r²SCAN run on Ba2PdCuAl6 (space group R-3m) finished: intraband plasma frequency = 3.17 eV, root-mean-square Fermi velocity = 5.89 ×10⁵ m/s, interconnect figure of merit ρλ = 30.7 ×10⁻¹⁶ Ω m², lowest Drude plasma frequency = 3.07 eV, maximum plasma frequency = 3.35 eV, figure of merit ρλ along the optimal transport axis = 29.7 ×10⁻¹⁶ Ω m²
r²SCAN run on Sr2Au4ZnSi3 (space group P-4m2) finished: intraband plasma frequency = 5.08 eV, root-mean-square Fermi velocity = 7.02 ×10⁵ m/s, interconnect figure of merit ρλ = 14.4 ×10⁻¹⁶ Ω m², lowest Drude plasma frequency = 4.72 eV, maximum plasma frequency = 5.25 eV, figure of merit ρλ along the optimal transport axis = 13.0 ×10⁻¹⁶ Ω m²